Calculated properties

Formula	Symmetry	Case	Theory	Remark	Result
Hf₃GaC₂	P6₃/mmc, #194	-	r2SCAN	-	K0 169 GPa
aluminium orthovanadate	Cmcm, #63	-	SevenNet-0+D3(BJ) (machine-learned potential)	-	K0 101 GPa
BaAu₂GeSe₃S	P1, #1	-	r2SCAN+rVV10	-	second-order elastic constant C44 7.9 GPa; second-order elastic constant C55 14.8 GPa; second-order elastic constant C66 14.8 GPa; second-order elastic constant C14 7.1 GPa; second-order elastic constant C15 0.1 GPa; second-order elastic constant C16 1.0 GPa
HfHgGa₂	P4/mmm, #123	-	r2SCAN	-	lowest zone-center optical phonon frequency (negative if imaginary) 69.66 cm-1
LaCrF₇	P2₁/c, #14	-	r2SCAN+U	-	mean net atomic charge of La from Bader analysis 2.44 e; mean net atomic charge of Cr from Bader analysis 2.36 e; mean net atomic charge of F from Bader analysis -0.69 e
VCrPt₄	Pmmm, #47	-	SevenNet-l3i5 (machine-learned potential)	-	mean atomic volume 14.5 Å³/atom
B2 TiCu	Pm3̄m, #221	fixed TiRu cell	optB86b-vdW	without LO-TO splitting	ω_max(Γ) 202 cm-1
C2H7GdO8S	P-1	-	r2SCAN+rVV10	-	second-order elastic constant C11 123 GPa; second-order elastic constant C12 25.5 GPa; second-order elastic constant C13 42.7 GPa; second-order elastic constant C22 107 GPa; second-order elastic constant C23 28.7 GPa; second-order elastic constant C33 70.2 GPa
YScTe2Se2	P21/c	-	HSE06	-	calculated band gap 0.97 eV
ScMgAuSn	Pmmm, #47	-	r2SCAN	-	ρλ product along the least favorable axis 15.3 ×10⁻¹⁶ Ω m²
Sc₃Si₅/InGaP₂ (110) interface	-	-	r2SCAN with HSE06 band edges	this method failed a lab check: a barrier's change between two contacts on one III–V crystal; this method failed a lab check: a barrier's change between two nitrides or other such compounds on Si or Ge	n-type Schottky barrier 0.765 eV; p-type Schottky barrier 0.969 eV
rhombohedral MoB₂ (101̄4) with an orthorhombic VB (001) overlayer	-	-	r2SCAN+rVV10	-	ideal work of separation 5.10 J/m²; shortest distance across the interface 1.81 Å; junction contact potential -0.76 eV
SnGe₄Se₄Te	R3m, #160	-	rVV10	-	lowest zone-center optical phonon frequency (negative if imaginary) 33.91 cm-1
GaTaOBr₄	C2, #5	-	r2SCAN+rVV10 shifted to the HSE06 gap	-	real part of the refractive index for E ∥ b at 589 nm 2.45; refractive index at 589 nm normal to the bc plane 2.47; refractive index nc at 589 nm 2.94
Rb₂NpPuSe₄	P2/m, #10	-	r2SCAN+rVV10 shifted to the HSE06 gap	-	calculated onset energy in excess of the band gap Eg 0.24 eV; threshold energy for direct absorption of 10 per micrometer 2.06 eV; photovoltaic efficiency limit of a 0.5 μm film from direct optical transitions 23.9 %
AuS₂Br₂	P1̄, #2	-	r2SCAN+rVV10	-	mean net atomic charge of Au from Bader analysis 0.46 e; mean net atomic charge of S from Bader analysis 0.02 e; mean net atomic charge of Br from Bader analysis -0.25 e
Pd₇SnSb₂	I4/mmm, #139	121Sb Mössbauer spectrum	r2SCAN	-	Sb Mössbauer shift δ (w.r.t. InSb) 1.48 mm/s; Sb quadrupole coupling constant 3.79 mm/s; electric field gradient Vzz at Sb -8.64 ×10²¹ V/m²; quadrupole asymmetry parameter for antimony 0.00
Ti₅Zn₂GaN₂	P6̄m2, #187	-	r2SCAN	the magnetic order is undecided	maximum local moment m_max 0.91 μB; μ_0M_s 0.00 T; modulus of the electron spin polarization P(EF) 0.00 %; ferromagnetic stabilization energy relative to the lowest competing magnetic order -1 meV per magnetic atom
InS	I4/mmm	holes	r2SCAN+SOC	The undoped crystal's own electrons and holes change the coefficient by 10 μV/K or more up to 10¹⁹ per cm³ at 600 K and up to 10²⁰ at 900 K, and the second set's often at heavier doping and lower temperature too. Those values, of which some even have their sign reversed, hang on the gap, and on giving electrons and holes the same relaxation time. r2SCAN usually makes a gap too narrow. HSE06 gives these bands a gap of 0.63 eV	thermoelectric power at 300 K and a carrier density of 1e+18 cm⁻³ 452 μV/K; thermoelectric power at 300 K and a carrier density of 1e+19 cm⁻³ 261 μV/K; thermoelectric power at 300 K and a carrier density of 1e+20 cm⁻³ 101 μV/K; thermoelectric power at 300 K and a carrier density of 1e+21 cm⁻³ 38 μV/K
YIrSi₃	I4mm, #107	-	r2SCAN+SOC	The undoped crystal's own electrons and holes change the coefficient by 10 μV/K or more up to 10²¹ per cm³ at 300 K, up to 10²¹ at 600 K and up to 10²¹ at 900 K, and the second set's often at heavier doping and lower temperature too. Those values hang on the overlap, and on giving electrons and holes the same relaxation time. HSE06 gives these bands no gap	thermoelectric power of the undoped crystal at 300 K with density-of-states scattering 8 μV/K; thermoelectric power of the undoped crystal at 600 K with density-of-states scattering 11 μV/K; thermoelectric power of the undoped crystal at 900 K with density-of-states scattering 14 μV/K
BaSr₂CaRh	P4/mmm, #123	-	r2SCAN	-	bandwidth of hyperbolic dispersion 0.00 eV; mean interband ε″ (800–2500 nm) 22
C14H12N2O5	P-1	-	HSE06	-	calculated band gap 3.12 eV
Rb₃SiPo₃	C2/m, #12	-	r2SCAN+rVV10	-	distance to the convex hull 0.0 meV/atom; cohesive energy 2.88 eV/atom; mass density 5.09 g cm⁻³; E_form (SOC) -0.722 eV/atom
CsPbErBr₆	P312, #149	-	r2SCAN+rVV10	-	energy separation between the two highest valence bands 0.54 eV